DFT results

We ran r2SCAN+D3(BJ) on GeSSe (Pmm2) and found that its volume of the conventional unit cell is 72.99 Å³ and its number of atoms in the cell is 3. When CuHf$_{2}$PSeSi$_{2}$ (P4/nmm) is calculated with r2SCAN+rVV10, the unit cell volume (14 atoms) is 227.2 Å³. When ZrSiO$_{4}$ (zirconium orthosilicate) (I4$_{1}$md) is calculated with SevenNet-0+D3(BJ) (machine-learned potential), the unit cell volume is 249.4 Å³, the number of atoms in the cell is 24 and the volume per atom is 10.39 Å³. When AgInTe$_{2}$ (silver indium telluride) (R$\bar{3}$m) is calculated with r2SCAN+SOC, the cell volume V (hexagonal axes) is 327.1 Å³, the number of atoms in the cell is 12 and the volume per atom is 27.26 Å³. When Al$_{2}$N$_{4}$ScY (C2/m) is calculated with DFT-LDA, the unit cell volume is 165.6 Å³ and the number of atoms in the cell is 16. We ran DFT (PBE) on BaO$_{8}$SeV$_{2}$ (Pnma) and found that its unit-cell volume is 716.6 Å³, its number of atoms in the cell is 48 and its volume per atom is 14.93 Å³. When SmCoGe2 (Cmcm) is calculated with r2SCAN meta-GGA, the unit cell volume (16 atoms) is 292.2 Å³. We ran r2SCAN meta-GGA on Nb$_{4}$S$_{3}$Se (P$\bar{6}$m2) and found that its cell volume is 129.3 Å³ and its number of formula units Z is 1.